- CuTaS3 (Pnma, No. 62): DFT (r2SCAN) constant-volume heat capacity (Cv, 50 K) 27.0 J/(mol K), constant-volume heat capacity (Cv, 100 K) 61.0 J/(mol K), constant-volume heat capacity (Cv, 200 K) 98.5 J/(mol K), constant-volume heat capacity (Cv, 298 K) 111.0 J/(mol K), constant-volume heat capacity (Cv, 600 K) 121.0 J/(mol K), constant-volume heat capacity (Cv, 1000 K) 123.5 J/(mol K)
- Ni2PtSi4 (R-3m, No. 166): DFT (r2SCAN) convex hull distance ΔE_hull 2 meV/atom, cohesive energy (E_coh) 5.29 eV per atom, N(EF) 0.25 per eV per atom, Sommerfeld constant without mass enhancement 4.13 mJ/(mol K²), ρ 7.43 g/cm³, SOC-corrected formation energy -0.478 eV per atom